Calculated properties

r²SCAN+U predicts that Cs3MnF5 (P6_3/mcm) has a largest atomic moment of 4.32 μB, a magnetisation of 0.00 T and a lead of parallel spins over the best other order of -1 meV per magnetic atom.